Computed values

Compound & Symmetry & Functional & Result \\
\hline
ZrNb2C2 & Immm & r²SCAN & unit cell volume (Z = 2) 141.7 Å³; volume per atom 14.17 Å³ \\
tetragonal CsCaBN$_2$ & I-4m2, #119 & LDA & unit cell volume (Z = 2) 233.7 Å³ \\
LiZn3Ga & Cmcm & r2SCAN+rVV10 & unit cell volume 294.8 Å³; number of formula units Z 4 \\
orthorhombic W$_2$AgRh & Pmm2, #25 & r²SCAN & volume of the conventional unit cell 61.23 Å³; number of formula units Z 1 \\
GaAlSb2 & P-4m2 & PBEsol & volume of the unit cell 231.7 Å³; number of formula units Z 2; volume per atom 28.97 Å³ \\
rhombohedral Ba$_4$CaTe$_5$ & R-3m, #166 & PET-OMat-S (machine-learned potential) & cell volume V (hexagonal axes) 1261 Å³; number of formula units Z 3 \\
LuIn2Si & P4/mmm & PET-MAD-S 1.6 (machine-learned potential) & cell volume 85.23 Å³; number of atoms in the cell 4; volume per atom 21.31 Å³ \\
orthorhombic TiW$_2$Al$_9$ & Fmmm, #69 & PET-OMAD-S (machine-learned potential) & volume of the conventional unit cell 717.7 Å³; number of formula units Z 4 \\
orthorhombic Cs$_2$HgCl$_4$ & Pnma, #62 & r2SCANh & unit cell volume (Z = 4) 1026 Å³ \\
orthorhombic Fe$_{14}$AlGe & Cmmm, #65 & r²SCAN & unit cell volume (Z = 2) 382.1 Å³; volume per atom 11.94 Å³ \\
VNbCB & R3m & PBE & conventional cell volume (hexagonal axes, Z = 3) 127.3 Å³; volume per atom 10.60 Å³ \\
monoclinic Mg$_4$TaNbN$_6$ & Cm, #8 & SCAN+rVV10 & conventional cell volume 311.6 Å³; number of formula units Z 2 \\